Task: estimate the r²SCAN result for Al3 As1 P1 Sb1 [P3m1].
Answer: average volume per atom 24.1 Å³/atom

Task: estimate the r²SCAN result for ordered Ge0.5Si0.5C [P3m1].
Answer: DOS near E_F (about ±0.4 eV) 0.148 states/eV per atom

Task: estimate the r²SCAN+D3(BJ) result for S7 Sn3 Te1 Ti1 [P3m1].
Answer: average volume per atom 23.2 Å³/atom

Q: What does r²SCAN with spin–orbit coupling give for holes in CaB4O7 [Pmn21]?
A: The thermoelectric power at 900 K and a carrier density of 1e+18 cm⁻³ is 835 μV/K, the thermoelectric power at 900 K and a carrier density of 1e+19 cm⁻³ is 636 μV/K, the thermoelectric power at 900 K and a carrier density of 1e+20 cm⁻³ is 438 μV/K and the thermoelectric power at 900 K and a carrier density of 1e+21 cm⁻³ is 240 μV/K.